First-principles data

GGA-PBEsol gives HfZrPb (space group P4/nmm) a lowest q = 0 optical phonon frequency ν$_{opt}$ (minus sign if imaginary) of 58.03 cm^-1.
DD-r2SCANH predicts that BiMgS$_{2}$I (space group C2/m, No. 12) has a calculated E$_{g}$ of 2.79 eV.
r2SCAN with HSE06 band edges gives a Mg dopant on a La site ($\mathrm{Mg_{La}}$) in NbLaNaKO$_{5}$ (space group P4/nmm, No. 129) (under the most favorable growth conditions for the defect) (remark: further charges may be stable) a defect formation energy ΔH$_{D}$,q (q = +1, E$_{F}$ = E$_{V}$) of 1.62 eV, a defect formation energy ΔH$_{D}$,q (q = 0, E$_{F}$ = E$_{V}$) of 2.56 eV and a defect formation energy ΔH$_{D}$,q (q = -1, E$_{F}$ = E$_{V}$) of 4.17 eV.
r2SCAN+rVV10 gives amorphous 88HfO$_{2}$·12SiO$_{2}$ (remark: a learned potential made the glass) a gravimetric density of 8.715 g/cm^3, a Young's modulus E of 142.627 GPa, an average cation coordination number of 6.126, an average bond distance of 2.068 Å and a formation energy E$_{f}$ of -3.631 eV/atom.
r2SCAN+rVV10 shifted to the HSE06 gap predicts that Pb$_{4}$RaS$_{5}$ (space group Immm, No. 71) has a calculated absorption threshold measured from the band-gap energy of 0.16 eV, a threshold energy for direct absorption of 10 per micrometer of 2.37 eV, a direct-transition absorption coefficient α(589 nm) of 5.4 per μm and an ideal PCE at 0.5 μm absorber thickness (direct transitions only) of 25.3 %.
HSE predicts that AlO (space group Imm2) (-3% biaxial strain in the (010) plane, other dimensions held) has a calculated direct band gap of 3.119 eV, a hole conductivity effective mass (directional harmonic mean) of 1.113 m0, a strain energy per atom of 27.75 meV per atom and a mean in-plane stress (negative in compression) of -10.45 GPa.
r2SCAN+rVV10 predicts that Zn$_{2}$IrBa$_{8}$ (space group C2/m, No. 12) has an elastic constant C$_{11}$ of 20.6 GPa, an elastic constant C$_{12}$ of 7.4 GPa, an elastic constant C$_{13}$ of 7.3 GPa, an elastic constant C$_{22}$ of 18.0 GPa, an elastic constant C$_{23}$ of 5.1 GPa and an elastic constant C$_{33}$ of 22.4 GPa.
r²SCAN gives InLaBa$_{3}$O$_{6}$ (space group R$\bar{3}$c, No. 167) (at 600 kelvin) a median MFP of heat-carrying phonons of 9.6 nm, a median v$_{g}$ of heat-carrying phonons of 2.3 km s⁻¹ and a τ$_{median}$ of heat-conducting phonons of 3.7 ps.